First-principles data

At the strained cells' levels (r²SCAN, without spin-orbit coupling) level, Ga4GeSb2Se (I-42m) shows a deformation potential constant for holes of 1.9 eV.